First-principles data

SrNiZn2 (space group Cmcm) / r2SCAN meta-GGA / elastic constant C11 102 GPa / elastic constant C12 29.6 GPa / elastic constant C13 43.2 GPa / elastic constant C22 76.1 GPa / elastic constant C23 30.1 GPa / elastic constant C33 92.0 GPa
Fe3PtAl4 (space group P4/mmm) / r2SCAN meta-GGA / elastic constant C11 287 GPa / elastic constant C12 26.8 GPa / elastic constant C13 96.7 GPa / elastic constant C33 226 GPa / elastic constant C44 115 GPa / elastic constant C66 48.0 GPa
PtAl4Si (space group R-3m) / r2SCAN meta-GGA / elastic constant C11 165 GPa / elastic constant C12 110 GPa / elastic constant C13 57.9 GPa / elastic constant C33 183 GPa / elastic constant C44 55.5 GPa / elastic constant C14 -12.2 GPa
HgBeS2 (space group Pna21) / r2SCAN meta-GGA / elastic constant C44 30.5 GPa / elastic constant C55 28.0 GPa / elastic constant C66 34.3 GPa